Calculated properties

We ran r²SCAN on AgTaWO6 [Pna21] (temperature: 300) and found that its r2SCAN-BTE phonon thermal conductivity at 300 K, maximised over all directions is 1.57 W/m-K, its κ$_{L}$ (avg., isotopically pure, 300 K, r2SCAN-BTE) is 1.51 W/m-K, its Γ$_{4ph}$/Γ$_{total}$ of heat-carrying phonons at 300 K (r2SCAN, BTE) is 19.5 %, its mean free path above which phonons carry half of the heat at 300 K (Boltzmann transport, r²SCAN) is 3.1 nm, its κ$_{L}$ along a at 300 K (BTE, r2SCAN) is 1.57 W/m-K and its BTE-calculated b-direction phonon thermal conductivity κ$_{ph}$ at 300 K in r2SCAN is 1.39 W/m-K.